Q: What does Stillinger-Weber (force field) give for Cd3TeS2 (C2) (remark: doubtful)?
A: The unit-cell volume is 637.6 Å³ and the number of formula units Z is 4.

Q: What does r2SCAN meta-GGA give for FrZnI₃ (Cmc2₁, orthorhombic) (remark: doubtful: it relaxed to a cell whose proportions differ from the given one's by over 8%)?
A: The unit-cell volume (Z = 4) is 907.4 Å³.

Q: What does HSE06 hybrid DFT give for SrGeF6 (Fm-3m)?
A: The unit-cell volume is 599.5 Å³ and the number of atoms in the cell is 32.

Q: What does DFT (PBEsol) give for Mn₈Ge (I4/mmm, tetragonal)?
A: The unit-cell volume (18 atoms) is 193.0 Å³.

Task: estimate the r²SCAN+rVV10 result for Sr3Bi8CdO24 (P-31m).
Answer: unit-cell volume 550.8 Å³ and number of atoms in the cell 36

Task: estimate the MACE-MPA-0 (machine-learned potential) result for InGa₃As₃Bi (R3m, rhombohedral).
Answer: unit-cell volume (hexagonal axes, Z = 3) 650.8 Å³

Task: estimate the r²SCAN+rVV10 result for RbNaAl₂Cl₈ (R3̄, rhombohedral).
Answer: unit-cell volume (hexagonal axes) 951.5 Å³ and number of formula units Z 3

Q: What does r²SCAN+rVV10 give for BiScSnO₅ (P2₁/m, monoclinic)?
A: The unit-cell volume (32 atoms) is 408.3 Å³ and the volume per atom is 12.76 Å³.

Task: estimate the r²SCAN+rVV10 result for AsTe₃ (R3̄m, rhombohedral).
Answer: unit-cell volume (hexagonal axes, Z = 3) 341.0 Å³

Task: estimate the PET-OMat-S (machine-learned potential) result for L10 FePd (P4/mmm).
Answer: unit-cell volume (Z = 1) 25.92 Å³ and volume per atom 12.96 Å³

Q: What does r²SCAN+rVV10 give for Li₂CO₃ (Cm, monoclinic)?
A: The unit-cell volume is 110.2 Å³ and the number of atoms in the cell is 12.

Task: estimate the r²SCAN-L result for Mg₂NiLi (Fm3̄m, cubic).
Answer: unit-cell volume (16 atoms) 248.2 Å³

Task: estimate the DFT-LDA result for VGaCo₂ (P4/mmm, tetragonal) (remark: doubtful).
Answer: unit-cell volume (4 atoms) 44.89 Å³ and volume per atom 11.22 Å³

Task: estimate the r2SCAN meta-GGA result for Sc₂HfTi₃N₆ (C2/m, monoclinic).
Answer: unit-cell volume 249.4 Å³, number of formula units Z 2 and volume per atom 10.39 Å³

Task: estimate the PBE+D3(BJ) result for InGa₃Se₂S₂ (P3m1, trigonal).
Answer: unit-cell volume 193.8 Å³ and number of formula units Z 1

Q: What does r2SCAN meta-GGA give for LiAuF₄ (C2/c, monoclinic)?
A: The unit-cell volume (24 atoms) is 307.4 Å³.

Task: estimate the SevenNet-l3i5 (machine-learned potential) result for Ba2Sn2S3O3 (Fmmm).
Answer: unit-cell volume (Z = 4) 811.6 Å³ and volume per atom 20.29 Å³

Task: estimate the LAK result for YNiAl₂ (Cmcm, orthorhombic).
Answer: unit-cell volume 290.4 Å³, number of formula units Z 4 and volume per atom 18.15 Å³

Q: What does DFT (PBEsol) give for LiLuZn (P6̄2m, hexagonal)?
A: The unit-cell volume (9 atoms) is 174.0 Å³.

Q: What does r2SCAN meta-GGA give for Cu5Al (P-62m)?
A: The unit-cell volume is 71.23 Å³ and the number of formula units Z is 1.

Q: What does r²SCAN+SOC give for InGaY₄Sb₆ (Cm, monoclinic)?
A: The unit-cell volume is 841.1 Å³ and the number of atoms in the cell is 24.

Task: estimate the DFT (PBE) result for PtAl₃ (P4/mmm, tetragonal).
Answer: unit-cell volume 62.82 Å³ and number of atoms in the cell 4

Task: estimate the SevenNet-0 (machine-learned potential) result for Ba₂ScTaO₆ (Amm2, orthorhombic).
Answer: unit-cell volume (20 atoms) 290.3 Å³

Task: estimate the r2SCAN meta-GGA result for InGaAl₂N₃P (Cm, monoclinic).
Answer: unit-cell volume (Z = 2) 223.1 Å³